Calculated properties

| Formula | Space group | Theory | Result |
|---|---|---|---|
| chalcopyrite CuBS₂ | - | r2SCAN | conventional cell volume 225.0 Å³; number of formula units Z 4; volume per atom 14.06 Å³ |
| ordered AlP₀.₈As₀.₂ | Imm2 | PBE+D3(BJ) | unit cell volume (20 atoms) 415.2 Å³ |